Calculated properties

r2SCAN+rVV10 predicts that CdBa2B2O6 (space group C2/m, no. 12) (uniaxially strained by +3% along [010]) has a strain energy of 6.044 meV per atom and a uniaxial tensile stress (negative in compression) of 4.778 GPa.
r²SCAN gives Zn2Ir4FeGe (space group P4/mmm, no. 123) a mean Bader charge on iron atoms of 0.91 e, a mean Bader charge on iridium atoms of -0.73 e, a mean Bader charge on zinc atoms of 0.63 e and a mean Bader charge on germanium atoms of 0.75 e.
r2SCAN+rVV10 gives TaSe3 (space group P21/m) an exfoliation energy per unit area of 24.0 meV/Å².
HSE06 predicts that Dy2SrS4 (space group Pnma, no. 62) (remark: 4f levels left out) has a calculated energy band gap of 2.69 eV.
r2SCAN+rVV10 with HSE06 band edges predicts that In vacancy in zinc-blende InAs (space group F-43m) (in the growth that favours it most) has a midgap formation energy of 2.32 eV.
DD-RSH-CAM predicts that Nb on Ti's site in SrTiO3 (space group Imma) (remark: By its imaginary polar vibration the perfect crystal would distort at 0 K, and these numbers are for the undistorted form) has a charge-state transition level (+1/0) referenced to the VBM of 4.31 eV and a charge-state transition level (+1/0) under the CBM of 0.00 eV.
r2SCAN+D3(BJ) gives ordered MoS0.6Se1.4 (space group Cm, no. 8) (remark: doubtful) an electron effective mass m* of 0.64 m₀.
r2SCAN+rVV10 gives C8H7Co2O6P (space group Cc) an in-plane electron mass of 35 m₀, an electron density-of-states effective mass of 15 m₀, a CB effective density of states at room temperature of 1.4e+21 cm⁻³, an energy distance to the next-lowest conduction band with the same spin orientation of 0.00 eV, an exchange splitting between the conduction band minima of the two spin channels of 0.26 eV and a hole effective mass of 8.3 m₀.
r²SCAN predicts that ZnRu2Ti3 (space group P4/mmm, no. 123) (remark: metallic, and in good metals electrons carry most of the heat) has a K/G of 1.92, a P-wave velocity V_P of 6.37 km/s, a S-wave velocity V_S of 3.53 km/s, an average elastic wave velocity v_m of 3.93 km/s, a θ_Debye of 478 K and a minimum lattice thermal conductivity κ_min of 1.2 W/m-K.
r2SCAN+U gives gillespite II (FeBaSi4O10) a spin-spiral energy gain over the lowest collinear state of 0.0 meV per magnetic atom, an angular deviation δθ from collinearity for the nearest twisted spin pair in the magnetic spiral of 0.00 deg and a turn angle per unit length of the magnetic spiral of 0 ° per nm.
LC-ωPBE predicts that IrPbKH6 (space group F-43m, no. 216) has a frequency of the lowest Γ-point optical mode (negative values denote imaginary frequencies) of 45.80 cm^-1.
HSE06 predicts that CuBiAg2F8 (space group P-1, no. 2) has a maximum absolute local magnetic moment on Cu (atomic-sphere integration) of 0.80 μ_B and a maximum absolute local magnetic moment on Ag (atomic-sphere integration) of 0.34 μ_B.
r²SCAN gives RhCrZr2 (space group P4/mmm, no. 123) an abs(C_Q) for Cr of 8.29 MHz, a Cr NQR frequency ν_NQR (highest line) of 4.15 MHz, an electric field gradient V_zz at Rh of -5.04 ×10²¹ V/m² and a quadrupole asymmetry parameter for rhodium of 0.00.
r²SCAN predicts that Al2Pt9Nb (space group P4/mmm, no. 123) has an average volume per atom of 15.1 Å³/atom.
r2SCAN+rVV10 predicts that CsBaPSe4 (space group P21/m) has a m_h* (∥ b) of 0.40 m₀ and a hole effective mass along [100] of 2.3 m₀.
PBEsol gives CoTa (space group Pmma, no. 51) an average DOS within approximately ±0.4 eV of the Fermi level of 1.064 states/eV per atom.